First-principles data

Compound	Symmetry	Case	Functional	Remark	Result
Ge3Si13	P1	Sb on the Ge site (Sb_Ge), site at 0.5 0.82 0.06, multiplicity 1, Wyckoff letter a	r2SCAN with HSE06 band edges	further charges may be stable	ε(+/0) − Ev 1.08 eV; Ec − ε(+/0) 0.03 eV
GdC6N9	Cmcm	-	r²SCAN	-	shear modulus of elasticity 15.3 GPa; Young's modulus of elasticity 39.3 GPa; Poisson ratio 0.29; mass density 2.59 g cm⁻³; bulk modulus 19.9 GPa; universal elastic anisotropy index 3.7
Cr8Pt	I4/mmm	with the lattice vectors of V8Pt	r²SCAN	-	bulk modulus B0 148 GPa
Mg3AlN	Pm-3m	-	r²SCAN	-	net magnetic moment μ 0.00 μB/atom
CaSnO3	Imma	-	r²SCAN	-	mean atoms-in-molecules (AIM) charge on Ca 1.61 e; mean atoms-in-molecules (AIM) charge on Sn 2.59 e; mean atoms-in-molecules (AIM) charge on O -1.40 e
CaPdSi	P213	-	r²SCAN	-	wavelength at the reflectance minimum 570 nm; dip reflectance 51 %
Y2RuIr3Ga4	P-4m2	-	r²SCAN	-	asymmetry parameter η of the Y EFG tensor 0.89; EFG Vzz (Ru) 13.8 ×10²¹ V/m²; asymmetry parameter η of the Ru EFG tensor 0.00; magnitude of the Ru quadrupole coupling constant 153 MHz; highest pure quadrupole resonance frequency of ruthenium 46.0 MHz
TiFePt3	C2/c	-	r²SCAN	-	formation energy per atom -0.68 eV/atom
Zr3Ti3GeSi2	P-62m	-	r²SCAN	-	DOS at the Fermi level 0.57 per eV per atom
LaPd2CuGa2	Cmmm	-	r²SCAN	-	width of the energy range where the principal components of Re ε differ in sign 0.00 eV; mean imaginary dielectric constant ε₂ due to interband transitions at wavelengths of 800 to 2500 nm 31
Cu2MgSiS4	Pmn21	Si-on-Mg antisite defect (Si_Mg)	HSE06	further charges may be stable	ε(2+/+) − Ev 0.88 eV; Ec − ε(2+/+) 2.19 eV; ε(+/0) − Ev 0.92 eV; Ec − ε(+/0) 2.15 eV; ε(0/2−) − Ev 2.54 eV; Ec − ε(0/2−) 0.52 eV
Eu2RhCuIn4	Amm2	-	r²SCAN	-	EFG Vzz (Rh) 6.37 ×10²¹ V/m²; asymmetry parameter η of the Rh EFG tensor 0.43; EFG Vzz (Cu) -1.66 ×10²¹ V/m²; asymmetry parameter η of the Cu EFG tensor 0.46; magnitude of the Cu quadrupole coupling constant 8.81 MHz; highest pure quadrupole resonance frequency of copper 4.56 MHz